Computed values

MnRh2In4 (P4/mmm) / DFT-r2SCAN / total magnetic moment: 0.00 μB per formula unit
tetragonal BeCdSi₂P₄ (I4̄, #82) / r2SCAN+rVV10 / total spin moment per formula unit: 0.00 μB
rhombohedral Pt₂Cd₇Zn (R3̄m, #166) / DFT-r2SCAN / total spin moment: 0.00 μB/formula unit
rhombohedral Sr₂PdPuO₆ (R3̄, #148) / DFT-r2SCAN / total magnetic moment: 4.0 μB per formula unit
orthorhombic FeCo₃Ga₂ (Cmmm, #65) / DFT-r2SCAN (remark: another spin order may be lower) / total spin moment per formula unit: 5.84 μB
cubic ZrPdSn (F4̄3m, #216) / DFT-r2SCAN / total magnetic moment: 0.00 μB per formula unit
rhombohedral Au₃SeCl (R3m, #160) / r2SCAN+rVV10 / total magnetic moment: 0.00 μB per formula unit
tetragonal AuPbBi (I4mm, #107) / r2SCAN+rVV10 / magnetic moment: 0.00 μB per formula unit